FeCoAs in P-62m, hexagonal
functional: r2SCAN meta-GGA
remark: metallic, and in good metals electrons carry most of the heat
Pugh's ductility index (B/G): 2.17
longitudinal sound velocity: 5.55 km/s
transverse sound velocity: 2.97 km/s
average speed of sound: 3.31 km/s
θ_Debye: 425 K
κ_ph,min: 1.2 W m-1 K-1

LaNi2B2 in C2/c, monoclinic
functional: r2SCAN meta-GGA
ΔE_f: -0.48 eV/atom

argutite (germanium dioxide), Ge-site vacancy next to an O-site vacancy
functional: PBE0
remark: the host may rearrange around v_Ge–v_O(+1); v_Ge–v_O can rearrange into a lower defect; the host may rearrange around v_Ge(-1); v_Ge can rearrange into a lower defect
complex binding energy for (V_Ge-V_O)[+] formed from V_Ge[−] + V_O[2+] (positive if bound): 3.04 eV

Ca3Cu2Ga9 in Immm, orthorhombic
functional: r2SCAN meta-GGA
imaginary dielectric function ε_2 (interband only) at 0.5 eV: 50
imaginary dielectric function ε_2 (interband only) at 0.75 eV: 46
imaginary dielectric function ε_2 (interband only) at 1 eV: 36
imaginary dielectric function ε_2 (interband only) at 1.25 eV: 41
imaginary dielectric function ε_2 (interband only) at 1.5 eV: 44
imaginary dielectric function ε_2 (interband only) at 2 eV: 28

C14 MgIr2, (20-23) surface
functional: DFT (PBEsol)
surface energy γ: 2.11 J m-2

Hf3SSe3Te2 in P3m1, trigonal
functional: rVV10
frequency of the lowest Γ-point optical mode (negative values denote imaginary frequencies): 16.79 cm⁻¹

AgAu5Zn8 in I-4
functional: r2SCAN meta-GGA
EFG asymmetry parameter η at the Ag site: 0.00

Y3ZnGa in Cmcm, orthorhombic
functional: r2SCAN meta-GGA
ρλ along the worst axis: 58.3 ×10⁻¹⁶ Ω m²